First-principles data

compound, functional, remark, result
"a-ZrO2/largely disordered Ti3Tl interface, with 2 O/nm² at the interface", r2SCAN with HSE06 band edges, a learned potential made the glass; doubtful, Schottky barrier height for holes 4.294 eV
a-ZrO2/PtSr interface, r2SCAN with HSE06 band edges, a learned potential made the glass; doubtful, Schottky barrier height for holes 4.33 eV
"a-HfSiO4/crystalline NbTa interface, with 4.5 O/nm² at the interface", r2SCAN with HSE06 band edges, a learned potential made the glass; doubtful, Schottky barrier height for holes 4.402 eV
a-ZrO2/HfY interface, r2SCAN with HSE06 band edges, a learned potential made the glass; doubtful, Schottky barrier height for holes 4.269 eV
Sb2Te(0001) [P-3m1] deposited on Bi2O3(010) [P21/c], r2SCAN+rVV10 with HSE06 band edges, this method failed a lab check: a barrier's change between two metals on one substrate, Schottky barrier height for holes 2.35 eV
a-SiO2/BiNi interface, r2SCAN with HSE06 band edges, a learned potential made the glass; doubtful, Schottky barrier height for holes 5.164 eV
"a-HfO2/crystalline NiRh interface, with 2 O/nm² at the interface", r2SCAN with HSE06 band edges, a learned potential made the glass; doubtful, Schottky barrier height for holes 2.799 eV
AuHf on amorphous HfO2, r2SCAN with HSE06 band edges, a learned potential made the glass; doubtful, Schottky barrier height for holes 4.28 eV
a-Al2O3/Pt3Sb interface, r2SCAN with HSE06 band edges, a learned potential made the glass; doubtful, Schottky barrier height for holes 3.40 eV
RuAl(110)–ML BiOCl interface, r2SCAN+rVV10 with HSE06 band edges, "this method failed a lab check: a barrier's change between two contacts, against spectra", Schottky barrier height for holes 3.787 eV
"a-ZrO2/largely disordered Sr interface, with 7 O/nm² at the interface", r2SCAN with HSE06 band edges, a learned potential made the glass; doubtful, Schottky barrier height for holes 4.365 eV
GaN with an a-Ta0.6Al0.4O2.1 overlayer, r2SCAN with hybrid band edges, a learned potential made the glass, valence band offset (barrier for holes from GaN into Ta0.6Al0.4O2.1) 1.42 eV
a-Al2O3/Pb3Sc interface, r2SCAN with HSE06 band edges, a learned potential made the glass; doubtful, Schottky barrier height for holes 4.605 eV
amorphous Be2Y2O5 on 4H-SiC, r2SCAN with hybrid band edges, a learned potential made the glass, valence band offset (barrier for holes from 4H-SiC into Be2Y2O5) 2.459 eV
amorphous Sr0.8Si0.2O1.2 on Si, r2SCAN with hybrid band edges, a learned potential made the glass; this method failed its lab check, valence band offset (barrier for holes from Si into Sr0.8Si0.2O1.2) 2.625 eV